formula, space group, method, remark, result
Y5AsTe5, C2/m, r2SCAN+rVV10, -, unscreened intraband plasma energy 3.37 eV; lowest bare plasma energy over all polarisations 2.98 eV; lowest bulk plasmon energy 1.30 eV; width of the transparency window above the plasmon 0.45 eV; fraction of incident sunlight absorbed by an opaque specimen 67 %; luminous transmittance T_lum for a 10 nm thin film 67 %
tetragonal HfTiPdAg, "P4mm, no. 99", DFT (r2SCAN), -, Hf 5d electron count per atom (filled states) 3.1; occupied Hf 5d band centre relative to EF -1.89 eV; Ti 3d electron count per atom (filled states) 2.9; occupied Ti 3d band centre relative to EF -1.16 eV; Pd 4d electron count per atom (filled states) 9.3; occupied Pd 4d band centre relative to EF -3.35 eV
K2Li2CuPdS4, Cm, DFT (PBEsol), -, formation energy from the elements -0.85 eV/atom
orthorhombic Ca2PtO4, "Pbam, no. 55", r2SCAN + SOC, "The undoped crystal's own electrons and holes change the coefficient by 10 μV/K or more up to 10¹⁸ per cm³ at 900 K, and the second set's often at heavier doping and lower temperature too. Those values hang on the gap, and on giving electrons and holes the same relaxation time. r2SCAN usually makes a gap too narrow. HSE06 gives these bands a gap of 2.85 eV", Seebeck coefficient at zero doping and T = 900 K -243 μV/K
tetragonal Ti2ZnIn, "P4/mmm, no. 123", DFT (r2SCAN), -, "CIE L* 76; a* (CIELAB colour) 0.00; b* value 0.00; CIE 1976 a,b chroma 1"
Ba3VS5, Pnma, r2SCAN+rVV10 and HSE06, -, static dielectric constant ε0 13.6
rhombohedral CaSr4, "R-3m, no. 166", DFT (PBEsol), -, D(E) averaged from about 0.2 eV below to about 0.2 eV above EF 1.244 states/eV per atom; Voigt–Reuss–Hill shear modulus 6.97 GPa; polycrystalline Young's modulus (Hill) 17.83 GPa; stiffness matrix element C11 29.25 GPa; stiffness matrix element C12 7.83 GPa; stiffness matrix element C13 2.92 GPa
tetragonal Cs2TlSn2Br7, "I4/mmm, no. 139", hybrid DFT (HSE06), -, "calculated smallest direct band-gap energy Eg,dir 1.44 eV; calculated band gap including spin-orbit coupling 1.21 eV; calculated direct band gap with SOC 1.21 eV"
FeCoRh2, P4/mmm, r2SCAN + SOC, -, magnetocrystalline anisotropy constant 0.67 MJ/m³; MCA energy 0.11 meV per magnetic atom; magnetic anisotropy field HK 1.0 T; magnetic hardness parameter 0.55; theoretical limit of the magnetic energy product (BH)_max 560 kJ/m³; spin-only saturation magnetization μ₀M_s 1.68 T
hexagonal VB2(10-12)/C15 ScNi2(100) stack, -, r2SCAN+rVV10, -, work of separation (WoS) 4.03 J/m²; minimum atom–atom distance between film and substrate 1.94 Å; work function of VB2 minus that of ScNi2 0.75 eV
tetragonal BaYNO, "P4/mmm, no. 123", hybrid DFT (HSE06), -, calculated smallest direct gap 0.915 eV
monoclinic PdSeO3, "C2/m, no. 12", r2SCAN+rVV10 and r2SCAN, -, Frohlich constant for electrons 1.02; polaron binding energy E_pol (electron) 61 meV; electron polaron effective mass 1.5 m₀; effective LO phonon energy ħω_LO 61 meV
tetragonal FeNiAu2, "P4mm, no. 99", DFT (r2SCAN), -, worst-axis resistivity scaling figure of merit ρ0 × λ 13.1 ×10⁻¹⁶ Ω m²; current spin polarisation P 70 %
CoAl on AlGaAs2(001), -, DFT (r2SCAN), -, interfacial energy 1.12 J/m²
rhombohedral BaAg6F12, "R-3m, no. 166", DFT (r2SCAN), -, density-of-states mass of conduction electrons 3.8 m₀; electron effective density of states (Nc) at room temperature 1.9e+20 cm^-3; separation between the lowest conduction band and the next one of the same spin 0.62 eV; mh* 0.97 m₀; valence band DOS mass 5.4 m₀; 300 K effective density of valence-band states NV 3.2e+20 cm^-3
LaSiF7, P21/c, DFT (r2SCAN), -, hole effective mass along b 7.1 m₀; hole effective mass mh* at 11° from [100] 17 m₀; hole effective mass mh* at 11° from the (001) normal 25 m₀